InAl2P3 (I-4m2) by PBEsol -> unit cell volume 263.7 Å³, number of atoms in the cell 12
HfTeF2 (Pmmn) by PBEsol -> volume of the conventional unit cell 119.9 Å³, number of atoms in the cell 8, volume per atom 14.98 Å³
HfGeZr2O8 (P1) by PET-MAD-S 1.6 (machine-learned potential) -> unit cell volume 134.8 Å³, number of atoms in the cell 12
Zr3W2 (I4/mmm) by HSE06 -> cell volume 199.8 Å³, number of atoms in the cell 10
Li2TiSiO5 (P4/nmm) by PBEsol -> volume of the unit cell (Z = 2) 181.6 Å³, volume per atom 10.09 Å³
CsPO3 (P21) by r2SCAN+rVV10 -> conventional cell volume 187.6 Å³, number of atoms in the cell 10
HfSeH2 (R-3m) by rVV10 -> unit-cell volume (hexagonal axes, 24 atoms) 315.4 Å³
Nb12Mo3W (I4/mmm) by SevenNet-l3i5 (machine-learned potential) -> unit cell volume (32 atoms) 568.7 Å³
CdBa2Ca2Pd3O8 (P4/mmm) by PBEsol -> unit-cell volume (16 atoms) 251.8 Å³
RbCaAs (P4/nmm) by r2SCAN+rVV10 -> unit cell volume 206.3 Å³, number of atoms in the cell 6, volume per atom 34.38 Å³
Ge3SSeTe (Imm2) by PBEsol -> conventional cell volume 270.6 Å³, number of atoms in the cell 12
MoPt2Au (P4/mmm) by PBEsol -> unit cell volume 61.89 Å³, number of atoms in the cell 4
InGaN2 (P3m1) by r2SCANh -> unit-cell volume 53.57 Å³, number of formula units Z 1, volume per atom 13.39 Å³
Mg3Y3Au2Cu (P-62m) by PET-OMat-S (machine-learned potential) -> volume of the conventional unit cell (9 atoms) 201.9 Å³
BN (F-43m) by r2SCAN+rVV10 -> unit cell volume (Z = 4) 47.07 Å³
YCu3Al2 (Cmmm) by HSE06 -> cell volume 192.1 Å³, number of formula units Z 2
Rh5IrPt2 (I4/mmm) by r2SCAN -> conventional cell volume (16 atoms) 226.6 Å³
ScInTe3 (C2/m) by r2SCAN+rVV10 -> unit cell volume (Z = 4) 661.0 Å³, volume per atom 33.05 Å³
Cu2CdTiTe4 (I-42m) by PET-OMat-S (machine-learned potential) -> cell volume 472.7 Å³, number of formula units Z 2
ScBiO2Se (I4mm) by PBE -> unit cell volume (Z = 2) 170.8 Å³, volume per atom 17.08 Å³
RuCu2Al6 (I4/mmm) by MACE-MPA-0 (machine-learned potential) -> cell volume V (18 atoms) 297.2 Å³, volume per atom 16.51 Å³
AlTaO4 (P-4m2) by LDA -> unit cell volume (6 atoms) 57.22 Å³
WNbP2Br2 (P-6m2) by LDA -> cell volume V (6 atoms) 109.3 Å³
Ga6InSb7 (R3m) by PET-MAD-S 1.6 (machine-learned potential) -> conventional cell volume (hexagonal axes, Z = 3) 1251 Å³
HfTiSi2 (R-3m) by PET-OMAD-S (machine-learned potential) -> volume of the conventional unit cell (hexagonal axes, 12 atoms) 206.0 Å³
PtIn2 (Fm-3m) by r2SCAN -> unit cell volume 262.7 Å³, number of formula units Z 4, volume per atom 21.89 Å³
CaRh3Si2 (P6/mmm) by HSE06 -> conventional cell volume 96.06 Å³, number of formula units Z 1
HoInS3 (R32) by r2SCAN+rVV10 -> volume of the unit cell (hexagonal axes, Z = 6) 702.6 Å³
Ti2FeIr2PdAl2 (P-4m2) by SevenNet-l3i5 (machine-learned potential) -> unit cell volume (8 atoms) 113.5 Å³
LiMnVO4 (Cmcm) by r2SCAN+U -> unit cell volume 316.4 Å³, number of formula units Z 4, volume per atom 11.30 Å³
Ag4I3Br (I-42m) by r2SCAN+rVV10 -> cell volume 532.8 Å³, number of formula units Z 2
Zn2Ge2P3Sb (C2) by r2SCAN -> volume of the conventional unit cell 348.8 Å³, number of formula units Z 2